{"compound": "ZnGa4ON4", "space_group": "R3m", "method": "HSE06 hybrid DFT", "smallest HSE06 direct gap between the first and second conduction bands near the band edge (up to 5 eV) [eV]": 1.73}
{"compound": "YAsO4", "space_group": "Cmcm", "method": "HSE06 hybrid DFT", "smallest HSE06 direct gap between the first and second conduction bands near the band edge (up to 5 eV) [eV]": 0.84}